Computed values

[r2SCAN] Rh₂FeSi (No. 139): interband ε2 (3 eV) = 20, interband ε2 (5 eV) = 7.7
[r2SCAN] MgTaCo2 (P4/mmm): interband ε2 (3 eV) = 22, interband ε2 (5 eV) = 12